Eu3Sb4S9 (Pnma); r2SCAN+D3; volume of the unit cell (Z = 4): 1530 Å³; volume per atom: 23.90 Å³
InGa5PBi5 (P3m1); HSE06; unit cell volume: 371.5 Å³; number of atoms in the cell: 12
rocksalt EuO; r²SCAN; unit cell volume (8 atoms): 128.6 Å³
BeZn2Te3 (P3m1); HSE06; volume of the unit cell: 160.6 Å³; number of formula units Z: 1
LiAlS2 (I-42d); vdW-DF3-opt1; unit cell volume: 312.4 Å³; number of atoms in the cell: 16
CaPdSn (P4/nmm); r²SCAN; unit cell volume (Z = 2): 146.8 Å³; volume per atom: 24.47 Å³
Al3Ga2P3As2 (R3m); PET-OMat-S (machine-learned potential); unit cell volume (hexagonal axes): 657.8 Å³; number of atoms in the cell: 30
CsCl-type LaMg; r²SCAN; unit cell volume (Z = 1): 63.04 Å³
Ga4P3As (Cm); GFN1-xTB (tight binding); unit cell volume: 365.2 Å³; number of formula units Z: 2; volume per atom: 22.82 Å³
Zr2ZnIn (Pmmm); GAM; unit-cell volume (4 atoms): 83.30 Å³; volume per atom: 20.83 Å³
PtAuO2 (P2/m); r²SCAN; unit cell volume: 113.2 Å³; number of formula units Z: 2
H4Hg2N2BrCl (Pmm2); r2SCAN+D3(BJ); volume of the conventional unit cell (Z = 1): 157.7 Å³
Ca4BiTe2I (I4/mmm); r2SCAN+D4+SOC; volume of the conventional unit cell: 528.2 Å³; number of formula units Z: 2
Rb3Gd(PO4)2 (P-3m1); r²SCAN; unit cell volume: 231.4 Å³; number of atoms in the cell: 14
Sr3AsCl3 (Pm-3m); PBEsol; conventional cell volume (Z = 1): 218.7 Å³
As3SeS5I (P1); r2SCAN+D4; cell volume (Z = 1): 292.5 Å³